InRhF6 (R-3), temp. 300 K by DFT-r2SCAN → upper cut-off frequency enclosing 50% of the integrated spectral thermal conductivity κ(ω) 57 cm^-1, upper cut-off frequency enclosing 90% of the integrated spectral thermal conductivity κ(ω) 129 cm^-1
BaCrF5 (P212121), temp. 600 K by r2SCAN+U → upper cut-off frequency enclosing 50% of the integrated spectral thermal conductivity κ(ω) 46 cm^-1, upper cut-off frequency enclosing 90% of the integrated spectral thermal conductivity κ(ω) 258 cm^-1